Simulation summary

compound, symmetry, system, theory, remark, result
AgBS₂O₈, #130, -, r²SCAN, -, strongest infrared line 1015 cm-1; strongest infrared line's intensity 2606 km/mol; total infrared intensity 8534 km/mol; highest polar longitudinal frequency 1402 cm-1
SrCa₃Pt, #57, -, r²SCAN, -, density 3.78 g/cm³; energy above competing phases 27 meV/atom; cohesive energy 3.24 eV/atom; states at Fermi level 0.48 per eV per atom
PtZn₇, #225, +1.5% (110) biaxial strain, PBEsol+SOC, -, calculated band gap 0.00 eV
SrAgScS3, P21/m, electrons, r²SCAN + spin-orbit coupling, "The undoped crystal's own electrons and holes change the coefficient by 10 μV/K or more up to 10¹⁸ per cm³ at 900 K, and the second set's often at heavier doping and lower temperature too. Those values hang on the gap, and on giving electrons and holes the same relaxation time. r2SCAN usually makes a gap too narrow. HSE06 gives these bands a gap of 1.61 eV", Seebeck coefficient at 600 K (doping 1e+18 per cm³) -542 μV/K; Seebeck coefficient at 600 K (doping 1e+19 per cm³) -346 μV/K; Seebeck coefficient at 600 K (doping 1e+20 per cm³) -162 μV/K; Seebeck coefficient at 600 K (doping 1e+21 per cm³) -39 μV/K